1. HfSnO4 [Cmmm]: r2SCAN's bands and phonons, by Fröhlich's formula larger of the electron and hole Fröhlich coupling constants, using r2SCAN phonons 3.2